Within DFT-r2SCAN, AgLi$_2$Sn in F$\bar{4}$3m, No. 216 is found to have a calculated energy band gap of 0.00 eV.
Within r2SCAN+rVV10, zinc-blende MgSe in F-43m is found to have an average on-site IFC (Mg) of 100 N/m and an average on-site IFC (Se) of 113 N/m.
Within DFT-r2SCAN, LuN$_{11}$Si$_6$Sm$_2$ in P4bm, No. 100 (remark: 4f moments left out) is found to have a net magnetic moment μ of 0.00 μB per atom.
HgMg$_5$S$_2$Se$_2$Te$_2$ in P1, No. 1 was studied in DFT-HSE06, where its E$_f$ equals -1.13 eV per atom.
Within r2SCAN with HSE06 band edges, a N$_\text{Se}$ center in Ag$_2$La$_2$O$_2$SeTe in P4mm, No. 99 (in the growth regime where the defect forms most readily) (remark: further charges may be stable) is found to have a formation energy (E$_F$ = E$_g$/2) of 4.17 eV.
Within DFT-PBEsol, GeRu$_2$Zn in P4/mmm, No. 123 is found to have a minimum optical phonon frequency ω$_{min}$ at the Γ point (imaginary modes negative) of 104.3 1/cm, a basal-plane ρ$_e$-ph at 300 K of 16.43 uOhm cm, a phonon-limited resistivity along the c axis at 300 K of 19.58 uOhm cm, an electron-phonon interaction constant lambda of 0.741 and a 300 K electron mean free path of 4.105 nm.
Br$_5$InPu in P$\bar{1}$, No. 2 was studied in r2SCAN+rVV10, where its energy above the ground-state hull equals 159 meV per atom, its crystal binding energy relative to isolated atoms equals 3.31 eV per atom, its crystal density equals 5.36 g cm⁻³ and its ΔE$_f$ with SOC equals -1.321 eV per atom.
Within r2SCAN with spin–orbit coupling, electrons in LaMg3Bi3 in R-3 (remark: The undoped crystal's own electrons and holes change the coefficient by 10 μV/K or more up to 10¹⁹ per cm³ at 600 K and up to 10¹⁹ at 900 K, and the second set's often at heavier doping and lower temperature too. Those values, of which some even have their sign reversed, hang on the gap, and on giving electrons and holes the same relaxation time. r2SCAN usually makes a gap too narrow. HSE06 gives these bands a gap of 0.48 eV) is found to have a thermopower S with 1e+18 carriers/cm³ at 300 K of -633 uV/K, a thermopower S with 1e+19 carriers/cm³ at 300 K of -435 uV/K, a thermopower S with 1e+20 carriers/cm³ at 300 K of -239 uV/K and a thermopower S with 1e+21 carriers/cm³ at 300 K of -57 uV/K.
Holes in AlGeTe3 in P-31m was studied in r2SCAN with spin–orbit coupling (remark: The undoped crystal's own electrons and holes change the coefficient by 10 μV/K or more up to 10¹⁸ per cm³ at 900 K, and the second set's often at heavier doping and lower temperature too. Those values hang on the gap, and on giving electrons and holes the same relaxation time. r2SCAN usually makes a gap too narrow. HSE06 gives these bands a gap of 1.39 eV), where its thermopower S with 1e+18 carriers/cm³ at 300 K equals 421 uV/K, its thermopower S with 1e+19 carriers/cm³ at 300 K equals 235 uV/K, its thermopower S with 1e+20 carriers/cm³ at 300 K equals 116 uV/K and its thermopower S with 1e+21 carriers/cm³ at 300 K equals 77 uV/K.
Within r2SCAN with HSE06 band edges, a Va$_\text{H}$ center in calcium dodecahydro-closo-dodecaborate (CaB$_{12}$H$_{12}$) in C2/c, No. 15 (Wyckoff position 8f (0.23, 0.46, 0.4), chemical potentials set by the host's decomposition products) (remark: further charges may be stable) is found to have a defect formation energy of the +1 charge state for E$_F$ at the valence band edge of -0.91 eV, a defect formation energy of the 0 charge state for E$_F$ at the valence band edge of 1.70 eV and a defect formation energy of the -1 charge state for E$_F$ at the valence band edge of 6.71 eV.
Within Stillinger-Weber (force field), ordered Cd$_{0.75}$Hg$_{0.25}$S$_{0.5}$Se$_{0.5}$ in R3m, No. 160 is found to have a cell volume per atom of 26.3 A^3/atom.
Within DFT-r2SCAN, amorphous In85Ge15 oxide (remark: a learned potential made the glass) is found to have a DC dielectric constant of 15.081.
Ca3Pd4Ge2 in C2/m was studied in DFT-r2SCAN, where its calcium 3d density of states at the Fermi energy per eV per calcium atom equals 0.21, its palladium 4d density of states at the Fermi energy per eV per palladium atom equals 0.22, its germanium 4s density of states at the Fermi energy per eV per germanium atom equals 0.042 and its germanium 4p density of states at the Fermi energy per eV per germanium atom equals 0.59.
Within r2SCAN+D3(BJ)-ATM, a Va$_\text{O}^{×}$ center (site 1 of 4) in O$_7$P$_2$V in P1, No. 1 (40 atoms per supercell) is found to have a calculated E$_{LUMO}$ − E$_{HOMO}$ of 1.566 eV.
Within HSE06 with spin–orbit coupling, holes in Hg4Te2SeS in I-42m is found to have a max. power factor/τ (Seebeck magnitude ≥ 100 μV/K, T = 300 K) of 3.1 ×10¹⁰ W/(m K² s), a max. power factor/τ (Seebeck magnitude ≥ 100 μV/K, T = 600 K) of 14 ×10¹⁰ W/(m K² s) and a max. power factor/τ (Seebeck magnitude ≥ 100 μV/K, T = 900 K) of 31 ×10¹⁰ W/(m K² s).
Within LDA (VWN), VW in Fd$\bar{3}$m, No. 227 is found to have a density of electronic states g(E) within roughly 0.2 eV on either side of the Fermi level of 0.897 states/eV per atom and a mean magnitude of the group velocity on the Fermi surface of 5.178 10⁵ m/s.
zinc-blende GeSi in F-43m was studied in harmonic phonons in HSE06 (as a correction to r2SCAN's), where its HSE06-calculated single-axis √⟨u²⟩ of Ge at T = 298 K equals 0.0773 angstrom and its mean vibration frequency ⟨ω⟩ of germanium atoms at the HSE06 level equals 193 1/cm.
P-type carriers in BiSe$_3$Y in P2$_1$/m, No. 11 was studied in r2SCAN with spin–orbit coupling (remark: The undoped crystal's own electrons and holes change the coefficient by 10 μV/K or more up to 10¹⁸ per cm³ at 900 K, and the second set's often at heavier doping and lower temperature too. Those values hang on the gap, and on giving electrons and holes the same relaxation time. r2SCAN usually makes a gap too narrow. HSE06 gives these bands a gap of 1.04 eV), where its peak thermoelectric power factor per relaxation time at 300 K equals 5.0 ×10¹⁰ W/(m K² s), its peak thermoelectric power factor per relaxation time at 600 K equals 11 ×10¹⁰ W/(m K² s) and its peak thermoelectric power factor per relaxation time at 900 K equals 21 ×10¹⁰ W/(m K² s).
Al$_5$NiTi$_4$ in P4/mmm, No. 123 was studied in vdW-DF-C09, where its E$_f$ equals -0.47 eV per atom.
Within DFT-HSE06, CrSi2-type tantalum digermanide (external pressure of 10 GPa) is found to have a minimum optical phonon frequency ω$_{min}$ at the Γ point (imaginary modes negative) of 72.76 1/cm.
CrMoP$_2$ in P6$_3$/mmc, No. 194 was studied in DFT-r2SCAN, where its g(E$_F$) equals 0.31 per eV per atom.
Within DFT-r2SCAN, Nb$_2$PdTa$_2$ in Fmmm, No. 69 is found to have a width of the energy range where the principal components of Re ε differ in sign of 0.00 eV and an absorptive part ε$_2$ of the interband dielectric function averaged from 800 to 2500 nm of 55.
Within r2SCAN+rVV10, R-3m MgB9N(0001) on F-43m InSb(111)A is found to have a work of separation of 1.10 J/m², a shortest nearest-neighbor distance across the interface of 2.23 angstrom and an interface dipole potential of -0.09 eV.
Within DFT-r2SCAN, AgMoZr6 in I4/mmm is found to have a zirconium 4d density of states at the Fermi energy per eV per zirconium atom of 0.95, a molybdenum 4d density of states at the Fermi energy per eV per molybdenum atom of 0.93 and a silver 4d density of states at the Fermi energy per eV per silver atom of 0.080.
Mg$_7$Sn in Fm$\bar{3}$m, No. 225 was studied in r2SCAN+D3(BJ)+SOC (remark: doubtful: the k-mesh, or the interpolation on it, may be too coarse), where its density of electronic states g(E) within roughly 0.2 eV on either side of the Fermi level equals 0.431 states/eV per atom.
Cd$_5$OTe$_4$ in I$\bar{4}$m2, No. 119 (-1.2% uniaxial strain parallel to [001]) was studied in SevenNet-0+D3(BJ) (machine-learned potential) (remark: doubtful: it relaxed to a cell whose proportions differ from the given one's by over 8%), where its E$_{strain}$ equals 0.221 meV per atom and its longitudinal stress in uniaxial tension (+) or compression (−) equals -0.196 GPa.
MoSi2-type PdTi$_2$ in I4/mmm, No. 139 was studied in DFT-r2SCAN, where its bulk modulus B$_0$ equals 152 GPa.
Within r2SCAN with spin–orbit coupling, p-type carriers in bismuth indate (BiInO$_3$) in Pnma, No. 62 is found to have a peak thermoelectric power factor per relaxation time at 300 K of 12 ×10¹⁰ W/(m K² s), a peak thermoelectric power factor per relaxation time at 600 K of 24 ×10¹⁰ W/(m K² s) and a peak thermoelectric power factor per relaxation time at 900 K of 29 ×10¹⁰ W/(m K² s).
Within DFT-r2SCAN, Pt$_2$ScSr in R$\bar{3}$m, No. 166 is found to have a wavelength of the dip in R(λ) of 630 nm and a reflectance at the dip minimum of 49 %.
CrRh$_2$Te$_4$ in C2/m, No. 12 was studied in HSE12s, where its maximum local spin moment equals 3.730 μ_B.
Within DFT-r2SCAN, LiCa3SbO6 in R-3c is found to have a shear modulus of 56 GPa and a Young's modulus of elasticity of 142 GPa.
AgF$_6$K$_2$Mg in P4/mmm, No. 123 was studied in DFT-HSE06, where its magnitude of the largest Ag magnetic moment within atomic spheres equals 0.55 μ_B.